1. Fe4AlGe (P3m1, no. 156), double counting: fixed, bands: r2scan, kelvin: 600: r²SCAN+DMFT at 600 K with a fixed double counting relative change in resistivity for a tenfold reduction in the assumed scattering rate 9 %, thermoelectric power factor S²σ of the paramagnetic phase at 600 K from DMFT 1.0 μW/(cm K²), paramagnetic DMFT electronic thermal conductivity at 600 K 9.2 W/mK
2. KGaH2 (Cmcm, no. 63), p-type carriers: HSE06+SOC 600 K Seebeck coefficient when doped to 1e+18 carriers per cubic centimeter 680 μV/K, 600 K Seebeck coefficient when doped to 1e+19 carriers per cubic centimeter 481 μV/K, 600 K Seebeck coefficient when doped to 1e+20 carriers per cubic centimeter 281 μV/K, 600 K Seebeck coefficient when doped to 1e+21 carriers per cubic centimeter 69 μV/K
3. BaCoP2O7 (P-1): r²SCAN+U energy above hull (E_hull) 0.0 meV atom⁻¹, ρ_calc 4.26 g/cm^3
4. PbSc2Se4 (R-3m, no. 166), gap: HSE06, wavelength: 365, period: 100, width: 30, height: 150: Meep, on r²SCAN with the gap of HSE06 wire-grid polarizer extinction ratio at 365 nm 47.4 dB, WGP transmittance at 365 nm 55 %
5. Ba2GeBi5 (I4mm, no. 107): r²SCAN+rVV10 spectral extent of optical hyperbolicity 0.00 eV, average interband dielectric loss factor ε″ over the 800–2500 nm band 32
6. Pd(100) on MgO(100): r²SCAN+rVV10 (remark: this method failed a lab check: work of separation) separation work 1.09 J/m2
7. NaLuS2 (R-3m, no. 166), p-type carriers: HSE06+SOC maximum power factor per unit relaxation time (PF/τ) at 300 K 9.7 ×10¹⁰ W/(m K² s), maximum power factor per unit relaxation time (PF/τ) at 600 K 30 ×10¹⁰ W/(m K² s), maximum power factor per unit relaxation time (PF/τ) at 900 K 52 ×10¹⁰ W/(m K² s)
8. B2CS (I-42d): r2SCAN (remark: without LO-TO splitting) top zone-centre optical mode 1014 1/cm